crystal, space group, case, method, remark, migration barrier (in all three dimensions) [eV]
Si, -, "Ta_i diffusion, neutral, unpaired electrons: 1", RPA+ on r²SCAN's orbitals, "If the spin changes on the way, to 3 unpaired electrons, the barrier in r2SCAN could be as low as 2.43 eV; If the spin changes on the way, to 3 unpaired electrons, the barrier in HSE06 could be as low as 2.36 eV; r2SCAN's gap at that k-point is only 0.42 eV in one structure, and the RPA is unsure at small gaps; r2SCAN's own value at that k-point differs by 0.48 eV from that with the cell's usual sampling, so the defect's levels disperse or its state differs", 2.68
GeO2, P42/mnm, "P migration by the interstitial mechanism, rutile, charge +3", HSE06 hybrid DFT, -, 2.94